Computed values

Compound & Symmetry & Functional & Result \\
\hline
FeRhIrPd & P4mm, No. 99 & DFT-r2SCAN & unit-cell volume (Z = 1) 55.40 Å³; volume per atom 13.85 Å³ \\
LiBiO3 & R-3c, No. 167 & DFT (LDA) & unit-cell volume (hexagonal axes, 30 atoms) 348.0 Å³ \\
RbLiZnS2 & C2/c, No. 15 & DFT-r2SCAN & unit-cell volume 446.5 Å³; number of atoms in the cell 20 \\
In2GaBi3 & Imm2, No. 44 & PET-MAD-S 1.6 (machine-learned potential) & unit-cell volume 434.4 Å³; number of formula units Z 2 \\
Ta2NbW5 & Cmmm, No. 65 & DFT-PBEsol & unit-cell volume 520.5 Å³; number of atoms in the cell 32 \\
Li2TaNbO6 & R3, No. 146 & DFT-HSE06 & unit-cell volume (hexagonal axes) 315.3 Å³; number of atoms in the cell 30; volume per atom 10.51 Å³ \\
ScRu2Sb & Fm-3m, No. 225 & DFT-r2SCAN & unit-cell volume (Z = 4) 256.5 Å³; volume per atom 16.03 Å³ \\
RbAg2AuSe2 & C2/m, No. 12 & SG4 & unit-cell volume 354.9 Å³; number of atoms in the cell 12 \\